Simulation summary

La2Sc2Bi2P [I4/mmm] / r²SCAN+rVV10 / Re ε_r at 633 nm wavelength: 6.7 / absorptive part ε_2 of the complex permittivity for 633 nm light: 9.8
MgGa4 [I4/mmm] / r2SCAN / Re ε_r at 633 nm wavelength: -5.1 / absorptive part ε_2 of the complex permittivity for 633 nm light: 49
Nb3MoGa [Imma] / r2SCAN / Re ε_r at 633 nm wavelength: -1.1 / absorptive part ε_2 of the complex permittivity for 633 nm light: 39
Ta3WMn2 [P4/mmm] / r2SCAN / Re ε_r at 633 nm wavelength: 8.1 / absorptive part ε_2 of the complex permittivity for 633 nm light: 31
VAl12 [Im-3] / r2SCAN / Re ε_r at 633 nm wavelength: -22 / absorptive part ε_2 of the complex permittivity for 633 nm light: 45
In8GaBi2 [C2/m] / r2SCAN / Re ε_r at 633 nm wavelength: -29 / absorptive part ε_2 of the complex permittivity for 633 nm light: 26
Ba3Rh2Hg2 [C2/m] / r2SCAN / Re ε_r at 633 nm wavelength: 1.2 / absorptive part ε_2 of the complex permittivity for 633 nm light: 16
Sr2Pd5Sn4 [Fmmm] / r2SCAN / Re ε_r at 633 nm wavelength: -2.6 / absorptive part ε_2 of the complex permittivity for 633 nm light: 11
SrMgPdZn [R3m] / r2SCAN / Re ε_r at 633 nm wavelength: -10 / absorptive part ε_2 of the complex permittivity for 633 nm light: 5.8
ScNi3Al9 [R32] / r2SCAN / Re ε_r at 633 nm wavelength: 11 / absorptive part ε_2 of the complex permittivity for 633 nm light: 23
Ca3MgPt3 [Cmcm] / r2SCAN / Re ε_r at 633 nm wavelength: -3.3 / absorptive part ε_2 of the complex permittivity for 633 nm light: 11
TiCo6P4 [P-6m2] / r2SCAN / Re ε_r at 633 nm wavelength: 11 / absorptive part ε_2 of the complex permittivity for 633 nm light: 27
Ti4NbMn5 [P4/mmm] / r2SCAN / Re ε_r at 633 nm wavelength: 6.8 / absorptive part ε_2 of the complex permittivity for 633 nm light: 21
Ba2RhAg [Amm2] / r2SCAN / Re ε_r at 633 nm wavelength: 0.49 / absorptive part ε_2 of the complex permittivity for 633 nm light: 15
Ba4CrTa3O12 [Im-3m] / r²SCAN+U / Re ε_r at 633 nm wavelength: 2.2 / absorptive part ε_2 of the complex permittivity for 633 nm light: 0.32
Sr2RhPdGa4 [Amm2] / r2SCAN / Re ε_r at 633 nm wavelength: -7.7 / absorptive part ε_2 of the complex permittivity for 633 nm light: 10